DFT results

rubidium ruthenate(VI) (Rb₂RuO₄) (Pnma) was studied in DFT-r2SCAN, where its magnetic moment equals 0.00 μB per atom.
Within DD-RSH-CAM, Ag on Zn's site in wurtzite ZnO (P63mc) is found to have an emission width at 300 K (electron capture at charge 0) of 0.60 eV.
Within r2SCAN with HSE06 band edges, Cl replacing S (Cl_S) in RuPS (P2₁/c) is found to have a zero phonon line (hole capture at charge 0) of 0.78 eV, a relaxation energy (hole capture at charge 0) of 0.19 eV, a mean phonon energy (hole capture at charge 0) of 34 meV, a lower bound on the Huang Rhys factor (hole capture at charge 0) of 5.6, a classical barrier to nonradiative capture (hole capture at charge 0) of 0.45 eV and an emission peak if radiative (hole capture at charge 0) of 0.59 eV.
Ta₃Ru₄Sn (Pmmm) was studied in DFT-r2SCAN, where its resistivity times mean free path along worst axis equals 35.4 ×10⁻¹⁶ Ω m².